With PBEsol+U+D3(BJ), we obtain for orthorhombic NdGeBi (No. 63) a unit cell volume of 299.8 Å³ and a number of formula units Z of 4.
Calculations on C4SiGe5 (Cm) with GFN1-xTB (tight binding) yield a unit cell volume (20 atoms) of 288.8 Å³.
With r2SCAN, we obtain for hexagonal ZrTi₂N (No. 194) a unit cell volume of 120.2 Å³ and a number of atoms in the cell of 8.
Calculations on AcNi (P63/mmc) with PBEsol yield a cell volume V of 218.9 Å³ and a number of formula units Z of 4.